PBEsol+DMFT gives Co4NiCu3 (space group #166) (at 5 GPa) a Sommerfeld parameter γ of 127.04 mJ/(mol K²).